First-principles data

Calculations on K2LaInBr6 in P21/c with r2SCAN+rVV10 yield a calculated band gap Eg of 3.19 eV.
Calculations on RbNa2P in Fm-3m with HSE06 yield a cell volume per atom of 24.8 Å³ per atom.